{"compound": "SnV3O8", "space_group": "Cm", "method": "r²SCAN+U", "net magnetic moment μ [μB per atom]": 0.2}
{"compound": "BiCuOS (bismuth copper oxysulfide)", "space_group": "P4/nmm", "method": "HSE06 + spin-orbit coupling", "intrinsic σ/τ at 600 K [×10¹⁸ per Ω m s]": 0.00074, "intrinsic σ/τ at 900 K [×10¹⁸ per Ω m s]": 0.032}
{"compound": "Ti3MnN", "space_group": "Pm-3m", "method": "r2SCAN", "net magnetic moment μ [μB per atom]": 0.5}
{"compound": "Ba3BiO", "space_group": "P63/mmc", "method": "r2SCAN", "enthalpy of formation [eV per atom]": -1.7}